Crystal & Space group & Theory & Result \\
\hline
GaSi5 & P-6m2 & r2SCAN+SOC & density of states within about 0.2 eV of the Fermi level 0.399 states/eV per atom \\
Nb3Se4 & P6_3/m & r²SCAN & phonon-limited resistivity at 300 K along the best direction 146.28 μΩ cm \\